Computed values

Task: estimate the a learned potential result for Si0.51Mg0.42Ti0.07O1.376N0.136 glass.
Answer: density (d) 2.711 g cm⁻³, atomic number density ρ_0 79.176 atoms/nm³ and average cation coordination 4.405

Q: What does DFT (r2SCAN) give for PrCuCd (space group P-62m)?
A: The crystal density is 7.77 g cm⁻³, the formation energy ΔE_cp relative to the most competing phases is 17 meV per atom and the N(E_F) is 0.87 per eV per atom.

Task: estimate the DFT (r2SCAN) result for TiMoAs2 (space group Pmc21, orthorhombic).
Answer: crystal density 7.30 g cm⁻³, formation energy ΔE_cp relative to the most competing phases 25 meV per atom, E_coh per atom 4.67 eV atom⁻¹ and N(E_F) 0.36 per eV per atom

Task: estimate the r2SCAN+rVV10 result for KBiO3 (space group R-3c) (no spin).
Answer: crystal density 5.84 g cm⁻³ and E_coh per atom 3.72 eV atom⁻¹

Q: What does DFT (r2SCAN) give for V6GaAl (space group Pm-3)?
A: The crystal density is 5.94 g cm⁻³.

Task: estimate the HSEsol result for Ag16In15SbSe16S16 (space group C2, monoclinic).
Answer: crystal density 5.44 g cm⁻³ and formation energy ΔE_cp relative to the most competing phases 19 meV per atom

Q: What does DFT (r2SCAN) give for Ba3Ga3TaSi2O14 (space group P321)?
A: The crystal density is 5.48 g cm⁻³, the formation energy ΔE_cp relative to the most competing phases is -23 meV per atom and the E_coh per atom is 6.03 eV atom⁻¹.

Task: estimate the DFT (r2SCAN) result for B2 MnZn (space group Pm-3m).
Answer: crystal density 7.07 g cm⁻³, formation energy ΔE_cp relative to the most competing phases -10 meV per atom, E_coh per atom 2.46 eV atom⁻¹ and N(E_F) 0.37 per eV per atom

Q: What does r2SCAN+rVV10 give for Ga22Ge15Se63 glass (at.%) (remark: a learned potential made the glass)?
A: The volumetric mass density is 4.52 g cm⁻³.

Q: What does r2SCAN+U give for BeMn3O4 (space group I-42m, tetragonal)?
A: The crystal density is 4.39 g cm⁻³.

Task: estimate the DFT (r2SCAN) result for CaMgN2 (space group R-3m, rhombohedral).
Answer: crystal density 2.81 g cm⁻³, formation energy ΔE_cp relative to the most competing phases 52 meV per atom and E_coh per atom 4.15 eV atom⁻¹

Task: estimate the DFT (r2SCAN) result for Ra2Pd2Au (space group Cmcm, orthorhombic).
Answer: crystal density 9.40 g cm⁻³, formation energy ΔE_cp relative to the most competing phases 39 meV per atom, E_coh per atom 3.46 eV atom⁻¹ and N(E_F) 0.44 per eV per atom

Q: What does DFT (r2SCAN) give for Ca3Bi4 (space group Cmcm, orthorhombic)?
A: The crystal density is 6.99 g cm⁻³, the formation energy ΔE_cp relative to the most competing phases is 55 meV per atom, the E_coh per atom is 2.95 eV atom⁻¹ and the N(E_F) is 0.37 per eV per atom.

Task: estimate the r2SCAN+rVV10 result for (Bi2O3)0.64(La2O3)0.21(Nb2O5)0.15 glass (remark: a learned potential made the glass).
Answer: mass per unit volume 7.270 g cm⁻³, Young's modulus 50.784 GPa, average cation CN 5.557, bond length (mean) 2.291 Å and formation energy -2.114 eV atom⁻¹

Task: estimate the a learned potential result for glassy Al–Si–Y–Ti–O (15.2 at.% Al, 10.3 at.% Si, 9.7 at.% Y, 2.2 at.% Ti and 62.5 at.% O).
Answer: density (d) 3.418 g cm⁻³, atomic number density ρ_0 77.01 atoms/nm³ and average cation coordination 4.884

Q: What does r2SCAN+rVV10 give for Bi4Se5 (space group P-3m1, trigonal)?
A: The crystal density is 7.69 g cm⁻³, the formation energy ΔE_cp relative to the most competing phases is 3 meV per atom, the E_coh per atom is 3.04 eV atom⁻¹ and the N(E_F) is 0.03 per eV per atom.

Task: estimate the r2SCAN+U result for Y4MnFe7O20 (space group P2).
Answer: crystal density 5.19 g cm⁻³, formation energy ΔE_cp relative to the most competing phases 26 meV per atom and N(E_F) 0.06 per eV per atom

Q: What does DFT (r2SCAN) give for K2Zr2SnO7 (space group Pnma, orthorhombic)?
A: The crystal density is 4.69 g cm⁻³, the formation energy ΔE_cp relative to the most competing phases is 11 meV per atom and the E_coh per atom is 5.81 eV atom⁻¹.

Task: estimate the r2SCAN+rVV10 result for Cs3LuI6 (space group C2, monoclinic).
Answer: crystal density 3.90 g cm⁻³, formation energy ΔE_cp relative to the most competing phases 99 meV per atom and E_coh per atom 3.18 eV atom⁻¹
As measured, Cs3LuI6 (phase not stated) has a density of 4.8 g/cm³ (Ce-doped).

Q: What does a learned potential give for Ga12Si11Se77 glass (at.%)?
A: The density (d) is 3.894 g cm⁻³, the atomic number density ρ_0 is 32.449 atoms/nm³ and the MCN is 2.514.

Q: What does r2SCAN+rVV10 give for HgCd2F6 (space group P3112, trigonal)?
A: The crystal density is 7.51 g cm⁻³, the formation energy ΔE_cp relative to the most competing phases is 5 meV per atom and the E_coh per atom is 3.20 eV atom⁻¹.

Task: estimate the DFT (r2SCAN) result for CsZnH3 (space group Pm-3m, cubic).
Answer: crystal density 4.876 g cm⁻³, mean nearest-neighbor separation 2.216 Å, lattice parameter along the a axis 4.093 Å and average of the 6 shortest interatomic distances from the Zn site 2.046 Å

Q: What does DFT (r2SCAN) give for VPt2Al3 (space group P212121, orthorhombic)?
A: The crystal density is 9.71 g cm⁻³, the formation energy ΔE_cp relative to the most competing phases is 155 meV per atom, the E_coh per atom is 5.25 eV atom⁻¹ and the N(E_F) is 0.33 per eV per atom.

Q: What does DFT (PBEsol) give for NiPt5 (space group P4/mmm, tetragonal)?
A: The crystal density is 20.06 g cm⁻³, the mean nearest-neighbor separation is 2.662 Å, the lattice parameter along the a axis is 2.746 Å, the lattice parameter c is 11.36 Å and the average of the 12 shortest interatomic distances from the Ni site is 2.635 Å.